Computed values

Task: estimate the r²SCAN+D3(BJ) result for monoclinic In4 S1 Se2 Te1 (Cm, no. 8).
Answer: unit cell dimension a 17.28 Å, cell length b 4.063 Å, lattice parameter c 7.021 Å, density 5.292 g/cm³, average nearest-neighbor distance 2.628 Å and conventional-cell β 98.41 deg

Q: What does r2SCAN give for orthorhombic Ni1 Pd1 Ti5 V1 (Pmm2, no. 25) (+4.5% biaxial strain in the (100) plane)?
A: The unit cell dimension a is 4.760 Å, the cell length b is 5.184 Å, the lattice parameter c is 5.110 Å, the density is 5.998 g/cm³, the average nearest-neighbor distance is 2.516 Å and the shortest Ti nearest-neighbour distance is 2.358 Å.

Q: What does r²SCAN+rVV10 give for orthorhombic O1 Pb1 (Pnma, no. 62)?
A: The unit cell dimension a is 12.05 Å, the cell length b is 3.494 Å, the lattice parameter c is 3.567 Å, the density is 9.873 g/cm³, the average nearest-neighbor distance is 2.218 Å and the shortest Pb nearest-neighbour distance is 2.218 Å.
In experiments on O1 Pb1 (litharge, P4/nmm), the density is 9.14 g/cm³.

Q: What does r2SCAN give for rhombohedral Bi1 O6 Sc1 Zn2 (R3, no. 146)?
A: The unit cell dimension a is 5.319 Å, the lattice parameter c is 14.28 Å, the density is 6.845 g/cm³ and the average nearest-neighbor distance is 2.015 Å.

Q: What does r2SCAN give for tetragonal Br5 Cl1 Cs2 Ti1 (I4mm, no. 107)?
A: The unit cell dimension a is 7.591 Å, the lattice parameter c is 10.77 Å, the density is 4.007 g/cm³ and the average nearest-neighbor distance is 2.768 Å.

Task: estimate the r2SCAN result for the Br_{Se} defect in tetragonal Al2 As1 Cu1 Se2 (I-4m2, no. 119) (1 in 10).
Answer: unit cell dimension a 3.967 Å, lattice parameter c 17.00 Å, average distance from the dopant site to its 4 nearest neighbors 2.735 Å and per-atom volume change ΔV/V0 1.212 %

Task: estimate the r2SCAN result for L12 CrNi3.
Answer: unit cell dimension a 3.528 Å, density 8.627 g/cm³, average nearest-neighbor distance 2.494 Å and mean Ni–neighbor distance (12 nearest neighbors) 2.494 Å

Task: estimate the r2SCAN result for tetragonal Mo2B (I4/mcm).
Answer: unit cell dimension a 5.546 Å, lattice parameter c 4.753 Å, density 9.209 g/cm³, average nearest-neighbor distance 2.377 Å, shortest Mo nearest-neighbour distance 2.378 Å and maximum first-shell Mo–neighbour separation r_max 3.031 Å
When it is measured, a = 5.547, c = 4.739 Å (C16) and the density is 9.3 g/cm³.

Q: What does r2SCAN give for Sn5Ge5Si6 (P3m1)?
A: The unit cell dimension a is 4.128 Å and the lattice parameter c is 27.45 Å.

Q: What does HSEsol give for hcp Mg (P63/mmc, no. 194)?
A: The unit cell dimension a is 3.197 Å and the lattice parameter c is 5.091 Å.
When it is measured, a = 3.21 Å (hex).

Q: What does B3LYP give for Tl2Te (C2/c) (remark: it relaxed far from the starting structure)?
A: The unit cell dimension a is 16.986 Å, the cell length b is 9.462 Å, the lattice parameter c is 33.773 Å and the beta is 97.37 deg.

Task: estimate the r2SCAN result for tetragonal Co1 Ti3 Zn2 (P4/mmm, no. 123) (remark: doubtful: the cells may be in different spin or electronic states, so their differences needn't come from the stated change).
Answer: unit cell dimension a 3.043 Å and lattice parameter c 9.364 Å

Q: What does r2SCAN give for orthorhombic Au2 Y1 Zn5 (Immm, no. 71) (-0.75% biaxial strain in the (001) plane)?
A: The unit cell dimension a is 3.695 Å, the cell length b is 7.417 Å, the lattice parameter c is 10.21 Å, the density is 9.608 g/cm³, the average nearest-neighbor distance is 2.634 Å and the shortest Au nearest-neighbour distance is 2.558 Å.

Q: What does r2SCAN give for Ag6InSn (Fm-3m)?
A: The unit cell dimension a is 8.412 Å, the density is 9.828 g/cm³ and the average nearest-neighbor distance is 2.974 Å.

Task: estimate the vdW-DF3-opt2 result for w-AlN.
Answer: unit cell dimension a 3.118 Å and lattice parameter c 5.000 Å
In the lab, it shows a = 3.111, c = 4.974 Å (hexagonal, ceramic, after sintering at 4.95 GPa and 1700 C, X-ray diffraction).

Q: What does HSE06+D3 give for cubic Kr (Im-3m, no. 229) (at 2 GPa)?
A: The unit cell dimension a is 4.261 Å, the density is 3.598 g/cm³ and the average nearest-neighbor distance is 3.690 Å.
Experimentally, Kr (solid, Fm-3m) at ambient pressure has a density of 3.07 g/cm³ (solidified gas).

Task: estimate the r2SCAN result for orthorhombic Ba2 Cu1 O3 (Immm, no. 71) (-1.2% uniaxial strain along [010]).
Answer: unit cell dimension a 3.813 Å, cell length b 4.066 Å, lattice parameter c 13.11 Å, density 6.311 g/cm³, average nearest-neighbor distance 2.203 Å and shortest Cu nearest-neighbour distance 1.931 Å

Task: estimate the r2SCAN result for orthorhombic Ag1 Au2 (Pnma, no. 62).
Answer: unit cell dimension a 5.866 Å, cell length b 4.047 Å, lattice parameter c 8.809 Å, density 15.94 g/cm³, average nearest-neighbor distance 2.886 Å and minimum distance between any two atoms 2.884 Å

Task: estimate the r2SCAN result for monoclinic In2 O3 (C2/m, no. 12) (+1.5% biaxial strain in the (001) plane).
Answer: unit cell dimension a 13.91 Å, cell length b 3.359 Å, lattice parameter c 8.174 Å, density 7.376 g/cm³, average nearest-neighbor distance 2.137 Å and shortest In nearest-neighbour distance 2.111 Å
In experiments on unstrained In2 O3 (cubic, Ia-3), the density is 7.18 g/cm³ (298 K).

Q: What does r2SCAN give for orthorhombic F5 Hg2 K1 (Immm, no. 71)?
A: The unit cell dimension a is 3.539 Å, the cell length b is 5.938 Å, the lattice parameter c is 11.78 Å, the density is 7.183 g/cm³ and the average nearest-neighbor distance is 2.345 Å.

Task: estimate the r²SCAN+rVV10 result for the Pd_{Te} defect (3-fold site) in rhombohedral As2 Ge1 Te4 (R-3m, no. 166) (1 in 16).
Answer: unit cell dimension a 4.104 Å, lattice parameter c 38.43 Å, average distance from the dopant site to its 3 nearest neighbors 2.584 Å and per-atom volume change ΔV/V0 -4.122 %

Task: estimate the r2SCAN result for hexagonal As1 C2 V4 Zn1 (P-6m2, no. 187).
Answer: unit cell dimension a 3.012 Å, lattice parameter c 12.05 Å, density 6.455 g/cm³, average nearest-neighbor distance 2.175 Å, shortest Zn nearest-neighbour distance 2.736 Å and maximum first-shell Zn–neighbour separation r_max 3.012 Å

Task: estimate the r2SCAN result for Y3GeTe2 (P-3m1).
Answer: unit cell dimension a 4.278 Å, lattice parameter c 10.72 Å, density 5.810 g/cm³ and average nearest-neighbor distance 2.984 Å

Task: estimate the r2SCAN result for a free-standing 2D crystal of Se3 Te5 Zr4.
Answer: unit cell dimension a 3.946 Å, cell length b 13.66 Å, average nearest-neighbor distance 2.783 Å and vertical distance between the top and bottom atoms 3.677 Å